Simulation summary

Crystal	Space group	Functional	Result
SmAgGe	P63mc	PBE	mass density 8.21 g/cm³; DOS at the Fermi level 0.13 per eV per atom
RbAg2CuTe2	C2/m	r²SCAN+rVV10	mass density 6.44 g/cm³; cohesive energy of the solid 3.12 eV/atom
CsAs4O6F	Amm2, no. 38	rev-vdW-DF2	mass density 3.93 g/cm³
Bi2CdS4	C2/m	r²SCAN+rVV10	mass density 5.96 g/cm³; energy relative to the most stable decomposition products 49 meV per atom; cohesive energy of the solid 3.16 eV/atom
Os3Mo2Ti3	R3m, no. 160	r2SCAN	mass density 12.64 g/cm³; cohesive energy of the solid 6.74 eV/atom; DOS at the Fermi level 0.233 per eV per atom
BeMoTaB	Amm2, no. 38	r2SCAN	mass density 10.85 g/cm³; energy relative to the most stable decomposition products 14 meV per atom; cohesive energy of the solid 6.49 eV/atom; DOS at the Fermi level 0.13 per eV per atom
CsCoWCl6	Pmma	r²SCAN+U+rVV10	mass density 3.69 g/cm³; energy relative to the most stable decomposition products 69 meV per atom
K4ZnBeO4	I222	r2SCAN	mass density 3.20 g/cm³; cohesive energy of the solid 3.70 eV/atom